1. Cu₅S₄ [No. 121], (101)-oriented surface: RPBE work function 5.70 eV
2. LaMgAg [P-62m], (0001) surface, ending in Mg3Ag2 over La3Ag: r²SCAN work function 3.62 eV
3. Nb5S4 [I4/m], (310) surface: r2SCAN+rVV10 work function 3.79 eV
4. L12 LiAl₃, (110)-oriented surface: r²SCAN work function 3.96 eV